Simulation summary

Formula, Symmetry, Theory, Result
rhombohedral CaMgS2, "R-3m, no. 166", r2SCAN, "cell volume (hexagonal axes, 12 atoms) 242.2 Å³"
orthorhombic ordered Hg0.75Zn0.25Te, "Amm2, no. 38", WC, unit-cell volume (16 atoms) 515.6 Å³
double perovskite Ca3WO6, -, r2SCAN, volume of the conventional unit cell (20 atoms) 256.4 Å³
rhombohedral Ag2MnCrSe4, "R3m, no. 160", r2SCAN, "unit-cell volume (hexagonal axes, Z = 3) 516.0 Å³"
BaPdLiGa, R3m, PBEsol, "unit cell volume (hexagonal axes, Z = 3) 283.8 Å³"
face-centered cubic Al, -, SevenNet-l3i5 (machine-learned potential), volume of the conventional unit cell 65.88 Å³; number of atoms in the cell 4; volume per atom 16.47 Å³
Ba2AuCuAs2, Amm2, r2SCAN, volume of the unit cell (Z = 2) 317.8 Å³; volume per atom 26.49 Å³
rhombohedral Ga5P3As2, "R3m, no. 160", GFN1-xTB (tight binding), volume of the conventional unit cell (hexagonal axes) 690.9 Å³; number of formula units Z 3
tetragonal WOs2Ni, "P4/mmm, no. 123", r2SCAN, unit-cell volume 54.41 Å³; number of formula units Z 1
Sb4SeS3I4, Pm, PBE+D3, cell volume 383.2 Å³; number of formula units Z 1; volume per atom 31.94 Å³
trigonal Li2CeAs2, "P-3m1, no. 164", r2SCAN, conventional cell volume 107.7 Å³; number of atoms in the cell 5; volume per atom 21.54 Å³
orthorhombic YMnB4, "Pbam, no. 55", r2SCAN, unit-cell volume (24 atoms) 233.5 Å³